compound; space group; functional; volume of the conventional unit cell (Z = 4) [Å³]
Pd4Sn2BiSb; F222; DFT (r2SCAN); 680.0